SCAN+rVV10 predicts that Y3AgZn3Si2 (space group P-62m) has a N(E) within ~0.2 eV of E_F of 0.234 states/eV per atom.